Calculated properties

When the scandium silver silicide ScAgSi (P$\bar{6}$m2) is calculated with GGA-PBEsol, the unit cell volume is 50.90 Å³, the number of formula units Z is 1 and the volume per atom is 16.97 Å³.
When Ir$_6$SiGe (I$\bar{4}$2m) is calculated with WC, the volume of the conventional unit cell is 223.5 Å³ and the number of formula units Z is 2.
When CdIn2S4 (Fd-3m) is calculated with GGA-PBEsol, the volume of the unit cell (56 atoms) is 1275 Å³.
We ran r2SCAN+rVV10 on the sodium lithium tin nitride NaLiSn$_2$N$_2$ (Pmc2$_1$) and found that its volume of the unit cell is 196.3 Å³ and its number of formula units Z is 2.
We ran GGA-PBE on the vanadium aluminum germanide V$_{12}$AlGe$_3$ (Pmmm) and found that its unit cell volume (16 atoms) is 217.8 Å³.
When rock-salt KBr (Fm-3m) is calculated with GGA-PBEsol, the unit cell volume (8 atoms) is 281.8 Å³.
When Ge$_3$SbTe$_6$ (P2$_1$/m) is calculated with r2SCAN+rVV10, the unit cell volume is 594.6 Å³ and the number of atoms in the cell is 20.
We ran r²SCAN on SrRhAsF (P4/nmm) and found that its cell volume V (Z = 2) is 147.3 Å³.
When the zirconium titanium silicide ZrTiSi (P$\bar{6}$2m) is calculated with r²SCAN, the unit cell volume (Z = 3) is 158.3 Å³ and the volume per atom is 17.59 Å³.
When the hafnium zirconium titanium oxide HfZr$_2$TiO$_8$ (I$\bar{4}$) is calculated with MACE-MPA-0 (machine-learned potential), the conventional cell volume is 273.3 Å³ and the number of formula units Z is 2.
We ran r²SCAN on ordered Cd$_{0.5}$Hg$_{0.5}$Se (P$\bar{4}$m2) and found that its conventional cell volume is 117.2 Å³ and its number of atoms in the cell is 4.
When the sodium lithium fluoride NaLi$_4$F$_5$ (Immm) is calculated with r²SCAN, the volume of the unit cell is 180.2 Å³, the number of formula units Z is 2 and the volume per atom is 9.010 Å³.
When Pm$_3$Ac$_2$As$_2$S$_2$ (P$\bar{3}$m1) is calculated with r2SCAN+rVV10, the unit cell volume is 260.8 Å³ and the number of atoms in the cell is 9.
We ran GGA-PBEsol on Ca$_2$BN$_2$I (R$\bar{3}$m) and found that its unit cell volume (hexagonal axes, 18 atoms) is 352.2 Å³.
We ran r²SCAN on intermetallic Sc$_2$Pd$_2$In (Immm) and found that its unit cell volume is 193.3 Å³ and its number of formula units Z is 2.
We ran r²SCAN on TmNi2Ge2 (I4/mmm) and found that its unit cell volume is 155.1 Å³ and its number of formula units Z is 2.